r2SCAN run on CaCdPH [P63mc] finished: volume per atom = 19.0 Å^3/atom
r2SCAN run on Nb4C3 [Pm-3m] finished: volume per atom = 12.6 Å^3/atom
r2SCAN run on Ba2Rh3PtSb4 [P-4m2] finished: volume per atom = 23.5 Å^3/atom
PBEsol run on HfNi2Si2 [I4/mmm], +1% uniaxial strain along [001] finished: volume per atom = 13.3 Å^3/atom